{"compound": "ScBiO4", "space_group": "No. 13", "system": "for T = 300 K", "method": "r²SCAN", "a-axis phonon thermal conductivity κ_ph [W m⁻¹ K⁻¹]": 12, "κ_L,b [W m⁻¹ K⁻¹]": 10, "κ_L,c [W m⁻¹ K⁻¹]": 12}
{"compound": "ZrRhCa2O6", "space_group": "No. 14", "system": "for T = 300 K", "method": "r²SCAN", "κ_ph [W m⁻¹ K⁻¹]": 6.3, "κ_L (isotopically pure) [W m⁻¹ K⁻¹]": 6.4, "κ_ph with boundary scattering for 100 nm grains [W m⁻¹ K⁻¹]": 4.3, "phonon thermal diffusivity [mm²/s]": 2.3, "heat capacity at constant volume (C_v) [MJ/(m³ K)]": 2.74, "C_v-weighted anharmonic phonon linewidth as % of frequency": 1.9}
{"compound": "indium tellurate (In2TeO6)", "space_group": "No. 58", "system": "for T = 300 K", "method": "r²SCAN", "a-axis phonon thermal conductivity κ_ph [W m⁻¹ K⁻¹]": 8.6, "κ_L,b [W m⁻¹ K⁻¹]": 16, "κ_L,c [W m⁻¹ K⁻¹]": 12}
{"compound": "MnIrS3", "space_group": "R-3", "system": "at 600 K", "method": "r²SCAN", "remark": "metallic, and in good metals electrons carry most of the heat; the lattice part leaves out scattering by electrons, so may be too high", "a-axis phonon thermal conductivity κ_ph [W m⁻¹ K⁻¹]": 3.8, "κ_L,b [W m⁻¹ K⁻¹]": 3.8, "κ_L,c [W m⁻¹ K⁻¹]": 2.3}
{"compound": "OsCuCl6", "space_group": "No. 12", "system": "for T = 300 K", "method": "r2SCAN+rVV10", "κ_ph [W m⁻¹ K⁻¹]": 2.7, "κ_L (isotopically pure) [W m⁻¹ K⁻¹]": 2.7, "κ_ph with boundary scattering for 100 nm grains [W m⁻¹ K⁻¹]": 2.0, "phonon thermal diffusivity [mm²/s]": 1.6, "heat capacity at constant volume (C_v) [MJ/(m³ K)]": 1.68, "C_v-weighted anharmonic phonon linewidth as % of frequency": 2.7}
{"compound": "Ni2O5S", "space_group": "No. 12", "system": "for T = 300 K", "method": "r2SCAN+U", "κ_ph [W m⁻¹ K⁻¹]": 1.8, "κ_L (isotopically pure) [W m⁻¹ K⁻¹]": 1.8, "κ_ph with boundary scattering for 100 nm grains [W m⁻¹ K⁻¹]": 1.5, "phonon thermal diffusivity [mm²/s]": 0.78, "heat capacity at constant volume (C_v) [MJ/(m³ K)]": 2.33}
{"compound": "DyAgTe2", "space_group": "P-421m", "system": "at 300 K", "method": "r2SCAN+rVV10", "κ_ph [W m⁻¹ K⁻¹]": 1.2, "κ_L (isotopically pure) [W m⁻¹ K⁻¹]": 1.2, "κ_ph with boundary scattering for 100 nm grains [W m⁻¹ K⁻¹]": 0.84, "phonon thermal diffusivity [mm²/s]": 0.86, "heat capacity at constant volume (C_v) [MJ/(m³ K)]": 1.40, "C_v-weighted anharmonic phonon linewidth as % of frequency": 5.1}
{"compound": "strontium indium oxide (SrIn2O4)", "space_group": "No. 227", "system": "for T = 600 K", "method": "r²SCAN", "κ_ph [W m⁻¹ K⁻¹]": 4.7, "κ_L (isotopically pure) [W m⁻¹ K⁻¹]": 4.7, "κ_ph with boundary scattering for 100 nm grains [W m⁻¹ K⁻¹]": 3.3, "phonon thermal diffusivity [mm²/s]": 1.8, "heat capacity at constant volume (C_v) [MJ/(m³ K)]": 2.59, "C_v-weighted anharmonic phonon linewidth as % of frequency": 4.8}